Calculated properties

optPBE-vdW predicts that LaThSe₄Cl₄ (C2, #5) (remark: doubtful: the cell and its end members may not have kept one structure) has an energy of mixing from ThSe2Cl2 and LaSe2Cl2 in the C2/m structure of -19.54 meV/atom.